Calculated properties

Crystal & Space group & Theory & Result \\
\hline
Sr2Mg4Ag3Zn & P-4m2 & r2SCAN & volume of the unit cell (Z = 1) 249.5 Å³ \\
B$_{5}$Ca$_{2}$Ir$_{2}$Pt$_{7}$ & No. 8 & r2SCAN & volume of the unit cell 476.5 Å³; number of formula units Z 2; volume per atom 14.89 Å³ \\
galena (lead sulfide) & - & rev-vdW-DF2 & volume of the unit cell (8 atoms) 217.9 Å³ \\
Co$_{5}$Cu$_{7}$ & No. 65 & MACE-MPA-0 (machine-learned potential) & volume of the unit cell (24 atoms) 275.9 Å³; volume per atom 11.50 Å³ \\
Na$_{2}$O$_{6}$SbTa & No. 148 & PBE & volume of the unit cell (hexagonal axes) 361.4 Å³; number of formula units Z 3 \\
SeTeZr & No. 5 & r2SCAN+D3(BJ) & volume of the unit cell 685.2 Å³; number of formula units Z 8 \\
Cu2HgSiS2Te2 & P1 & r2SCAN & volume of the unit cell 186.7 Å³; number of formula units Z 1 \\
AlCu$_{4}$Pt$_{3}$ & No. 160 & PBEsol & volume of the unit cell (hexagonal axes, Z = 3) 320.0 Å³ \\
β-NbPt$_{3}$ & - & r2SCAN & volume of the unit cell 250.2 Å³; number of atoms in the cell 16 \\
fcc gallium & - & PBEsol & volume of the unit cell (4 atoms) 72.55 Å³ \\
barium magnesium fluoride & No. 36 & HSE06 & volume of the unit cell 354.7 Å³; number of formula units Z 4; volume per atom 14.78 Å³ \\
AlCo$_{2}$Hf & No. 225 & r2SCAN & volume of the unit cell 219.2 Å³; number of formula units Z 4 \\
Zr2Ni2Au & P4/mbm & PET-OMat-S (machine-learned potential) & volume of the unit cell (10 atoms) 165.2 Å³ \\
BaCaTi2O6 & P4/mmm, No. 123 & PBEsol & volume of the unit cell 119.1 Å³; number of atoms in the cell 10; volume per atom 11.91 Å³ \\
CdCl$_{2}$H$_{2}$O$_{2}$Zn & No. 156 & BEEF-vdW & volume of the unit cell 122.6 Å³; number of atoms in the cell 8; volume per atom 15.33 Å³ \\
cesium hexachlororuthenate(IV) & No. 225 & PBEsol & volume of the unit cell (Z = 4) 1036 Å³ \\